Na5LiBi2 [R-3m, #166], temperature: 300 | self-consistent phonons (a learned potential corrected by PBEsol, on DFT's structure as the potential relaxed it when warm) | lowest static phonon frequency in the supercell at 300 K from SCPH with a PBEsol-corrected machine-learning potential -14 cm^-1 | lowest static phonon frequency among modes that double the unit cell at 300 K from SCPH using a potential corrected to PBEsol 6 cm^-1 | static frequency ω of the lowest-lying q = 0 optical phonon at T = 300 K by SCPH on a PBEsol-corrected potential 34 cm^-1 | anharmonicity metric σA (SCPH, T = 300 K, relaxed with an MLFF corrected to the PBEsol level) 0.51 | volume per atom at 300 K (SCPH, PBEsol-corrected ML potential) 27.56 Å³/atom